r²SCAN predicts that VCrIr3Fe3 (P-6m2) (remark: doubtful) has a cell volume of 105.9 Å³ and a number of atoms in the cell of 8.
PET-OMAD-S (machine-learned potential) predicts that GaAlSb2 (Cm) has a unit-cell volume of 922.4 Å³ and a number of atoms in the cell of 32.
GFN1-xTB (tight binding) predicts that Pt (Fm-3m) has a volume of the conventional unit cell (4 atoms) of 69.13 Å³.
SevenNet-0 (machine-learned potential) predicts that Mo4Co2NiPt (Pmm2) has a volume of the unit cell (16 atoms) of 220.7 Å³.